{"formula": "orthorhombic Al2CaSr2Ge2", "sg": "Immm", "xc": "r2SCAN", "remark": "metallic, and in good metals electrons carry most of the heat", "bulk over shear modulus": 1.44, "longitudinal sound speed [km/s]": 4.90, "transverse sound speed [km/s]": 2.94, "mean sound speed [km/s]": 3.25, "Debye temperature [K]": 322, "minimum lattice thermal conductivity [W/(m K)]": 0.66}
{"formula": "NiRhIn2", "sg": "P4/mmm", "xc": "r2SCAN", "remark": "metallic, and in good metals electrons carry most of the heat", "bulk over shear modulus": 3.47, "longitudinal sound speed [km/s]": 4.53, "transverse sound speed [km/s]": 2.07, "mean sound speed [km/s]": 2.33, "Debye temperature [K]": 276, "minimum lattice thermal conductivity [W/(m K)]": 0.77}